Fe$_3$Co$_2$Ni (P2/m)
functional: DFT-PBEsol
remark: another spin order may be lower
total magnetic moment: 12.41 μB/formula unit

Sn$_2$TeBr$_2$ (R$\bar{3}$m)
functional: HSE06+D3
total magnetic moment: 0.00 μB per formula unit

Fe$_2$WCSn (P4/mmm)
functional: mBEEF
remark: another spin order may be lower
magnetic moment: 3.85 μB/formula unit

Ti$_4$CuNiAl$_6$ (P$\bar{3}$m1)
functional: DFT (LDA)
net magnetic moment: 0.00 μB/formula unit

GdZnPO (R$\bar{3}$m)
functional: DFT-r2SCAN
remark: other calculations of this phase find no net moment
net moment per formula unit: 7.00 μB

KNa$_3$ (P6$_3$/mmc)
functional: DFT-r2SCAN
magnetic moment: 0.00 μB per formula unit

D019 Ti$_3$Al
functional: DFT-r2SCAN
magnetic moment: 0.00 μB per formula unit

La$_{16}$NiSi$_{11}$ (P$\bar{4}$)
functional: DFT-r2SCAN
magnetic moment: 0.00 μB/formula unit

K$_2$RuTaO$_6$ (P6$_3$/mmc)
functional: DFT-r2SCAN
magnetic moment: 0.00 μB per formula unit

Cd$_4$SeS$_3$ (Pmn2$_1$)
functional: DFT-HSE06
net moment: 0.00 μB/formula unit

KNa$_4$LiBi$_2$ (R$\bar{3}$m)
functional: r2SCAN+rVV10
net moment: 0.00 μB/formula unit

Rb$_2$Co$_2$NiS$_4$ (Fmmm)
functional: r2SCAN+rVV10
remark: other calculations of this phase find no net moment
net magnetic moment: 2.00 μB per formula unit